With DFT (LDA), we obtain for V₃Na₂S₆Te (P6̄2m) a unit cell volume (Z = 1) of 213.1 Å³ and a volume per atom of 17.76 Å³. With SevenNet-0 (machine-learned potential), we obtain for WAs4 (C2/c) (remark: doubtful: it relaxed to a cell whose proportions differ from the given one's by over 8%) a unit cell volume (20 atoms) of 399.6 Å³. With r2SCAN+rVV10, we obtain for Hg2CdSeS2 (Cmc21) a unit cell volume of 636.0 Å³ and a number of atoms in the cell of 24. Calculations on NbHfPb₂O₆ (P4/mmm) with DFT (LDA) yield a unit cell volume of 132.4 Å³, a number of atoms in the cell of 10 and a volume per atom of 13.24 Å³. Calculations on ZrGe₃O₈ (C222) with MACE-MPA-0 (machine-learned potential) yield a unit cell volume (24 atoms) of 284.8 Å³ and a volume per atom of 11.86 Å³. With hybrid DFT (HSE06), we obtain for SnPdAu (P4/nmm) a unit cell volume (6 atoms) of 113.5 Å³ and a volume per atom of 18.91 Å³. With r2SCAN+rVV10, we obtain for Zn4Te3Se (P-43m) a unit cell volume of 213.6 Å³ and a number of atoms in the cell of 8. Calculations on TiLiKS₃ (C2/c) with DFT (r2SCAN) yield a unit cell volume (24 atoms) of 531.1 Å³ and a volume per atom of 22.13 Å³.